Computed values

When monoclinic BiBaO3 in C2/m, No. 12 is calculated with r2SCAN meta-GGA, the unit-cell volume (20 atoms) is 331.4 Å³.
We ran SevenNet-l3i5 (machine-learned potential) on brunogeierite (Fe2GeO4) and found that its unit-cell volume is 621.1 Å³, its number of formula units Z is 8 and its volume per atom is 11.09 Å³.